Nb3Si [I-4] was studied in r2SCAN, where its formation energy equals -0.45 eV per atom.
Ba4MnTi3(BO3)8 [R-3c] was studied in r2SCAN+rVV10, where its formation energy equals -2.99 eV per atom.
Within r2SCAN, ScTi [Pbcm] is found to have a formation energy of 0.05 eV per atom.
Fe7Pb7F34 [C2/m] was studied in PBEsol (remark: not the ground state), where its formation energy equals -2.22 eV per atom.
AlB2-type YB2 was studied in BEEF-vdW, where its formation energy equals -0.59 eV per atom.
Ca2SeCl2 [R-3m] was studied in r2SCAN+rVV10, where its formation energy equals -2.60 eV per atom.
Within PBEsol, Ga2AlAsBi2 [P3m1] is found to have a formation energy of 0.00 eV per atom.
Within r2SCAN, Cr3BC [Pnma] (no spin) is found to have a formation energy of -0.04 eV per atom.
Within vdW-DF2, half-Heusler TiNiSn [F-43m] is found to have a formation energy of -0.41 eV per atom.
Within PBEsol, AlIr2Sn2 [P-3m1] is found to have a formation energy of -0.40 eV per atom.
AgAlPbTe4 [I-4] was studied in HSE06 (remark: doubtful: it includes the strain energy of another functional's geometry), where its formation energy equals -0.29 eV per atom.
W2MoS6 [Cm] was studied in r2SCAN+rVV10, where its formation energy equals -1.02 eV per atom.
Within r2SCAN, Rb2NaAgF6 [Fm-3m] is found to have a formation energy of -2.37 eV per atom.
Within PBEsol, Hg4SnPb3S4 [P3m1] is found to have a formation energy of -0.25 eV per atom.
Within r2SCAN, BaZnSi [C2/m] is found to have a formation energy of -0.36 eV per atom.
Mn2HfO6 [Pbcn] was studied in r2SCAN+U, where its formation energy equals -2.50 eV per atom.